First-principles data

| formula | theory | result |
|---|---|---|
| LaAlO₃(011̄2) (R3̄c) covered by As₂Te₃(001) (C2/m) | r2SCAN+rVV10 | shortest film–substrate distance 1.77 Å |
| CoF₂(110) (P4₂/mnm) covered by Ni(111) (Fm3̄m) | r2SCAN+rVV10 | shortest film–substrate distance 1.94 Å; interfacial dipole energy -0.74 eV |
| HgCdTe₂(112) (P4̄m2) [zincblende (110)] covered by MnIr(112) (P4/mmm) | r2SCAN+rVV10 | shortest film–substrate distance 2.65 Å; interfacial dipole energy 0.01 eV |
| HfPdSn(100) (F4̄3m) covered by NbN(100) (Fm3̄m) | r2SCAN+rVV10 | shortest film–substrate distance 2.07 Å; interfacial dipole energy -0.99 eV |
| RbO(011) (Immm) covered by Ag(111) (Fm3̄m) | r2SCAN+rVV10 | shortest film–substrate distance 3.45 Å; interfacial dipole energy 2.75 eV |
| CaPtO₃(010) (Cmcm) covered by LaCuOSe(100) (P4/nmm) | r2SCAN+rVV10 | shortest film–substrate distance 2.23 Å; interfacial dipole energy 3.19 eV |
| KMgF₃(110) (Pm3̄m) covered by Al(110) (Fm3̄m), coincidence cell 3 | r2SCAN+rVV10 | shortest film–substrate distance 1.82 Å; interfacial dipole energy 0.955 eV |
| SrZrO₃(100) (Pm3̄m) covered by Ag(100) (Fm3̄m) | r2SCAN+rVV10 | shortest film–substrate distance 2.56 Å; interfacial dipole energy 1.45 eV |
| Si₂N₂O(100) (Cmc2₁) covered by AuSn(0001) (P6₃/mmc) | r2SCAN+rVV10 | shortest film–substrate distance 2.10 Å |
| SrBi₂Ta₂O₉(100) (Cmc2₁) covered by GaAs(100) (F4̄3m) | r2SCAN+rVV10 | shortest film–substrate distance 1.88 Å; interfacial dipole energy 0.311 eV |
| P63/mmc Re(0001) on P42/mnm SnO2(101) | r2SCAN+rVV10 | shortest film–substrate distance 2.01 Å; interfacial dipole energy -0.90 eV |
| PbF₄(001) (I4/mmm) covered by Bi₃Se₄(0001) (R3̄m) | r2SCAN+rVV10 | shortest film–substrate distance 2.02 Å; interfacial dipole energy -3.50 eV |